Computed values

## ZnCoGeO4 [P4122]
r2SCAN+U results
bulk modulus B: 187 GPa

## Ti7CrC8 [Fm-3m]
r²SCAN results
site magnetic moment (max.): 1.69 μ_B
saturation magnetization: 0.00 T
modulus of the electron spin polarization P(E_F): 0.00 %
ferromagnetic stabilization energy relative to the lowest competing magnetic order: -45 meV per magnetic atom

## Cu2CdSiTe2S2 [C2]
HSE06 + SOC results
intrinsic carrier concentration at 900 K: 1.7e+15 per cm³

## CsLaNi3Hf2Te6 [P31m]
HSE results
calculated energy band gap: 1.41 eV

## BiMg2SbO6 [R3]
r²SCAN results
ordinary refractive index: 2.106
n (E ∥ c): 2.108

## YIrSn3 [I4mm]
r²SCAN results
free-carrier plasma frequency: 3.13 eV
rms Fermi velocity ⟨v_F²⟩^(1/2): 5.84 ×10⁵ m/s
ρ_0λ product: 30.7 ×10⁻¹⁶ Ω m²
minimum unscreened plasma frequency: 3.07 eV
maximum plasma frequency: 3.26 eV
ρλ product along the best axis: 25.6 ×10⁻¹⁶ Ω m²

## rock-salt nickel oxide
r2SCAN+U results
saturation magnetization: 0.00 T
ferromagnetic stabilization energy relative to the lowest competing magnetic order: -110 meV per magnetic atom

## Rb2Zn3S4 [Ibam]
r²SCAN results
electric field gradient (EFG) V_zz at rubidium nuclei: 1.67 ×10²¹ V/m²
(V_xx − V_yy)/V_zz at the Rb site: 0.45
unsigned quadrupole coupling constant (QCC) of Rb: 5.38 MHz
highest-frequency Rb NQR line: 2.78 MHz
electric field gradient (EFG) V_zz at sulfur nuclei: 3.64 ×10²¹ V/m²
(V_xx − V_yy)/V_zz at the S site: 0.82